Computed values

compound  space group  functional  elastic stiffness c12 [GPa]  elastic stiffness c44 [GPa]  largest local magnetic moment (spin contribution) [Bohr magnetons]  Poisson's ratio from the Hill-averaged bulk and shear moduli  polycrystalline longitudinal elastic wave velocity v_l [km/s]  S-wave velocity of the polycrystalline material [km/s]
TiOsFeAl  F-43m  r2SCAN  161.2  96.26  1.406  0.321  5.654  2.901
half-Heusler BiErNi  -  PBEsol  39.28  38.06  2.622  0.259  3.587  2.046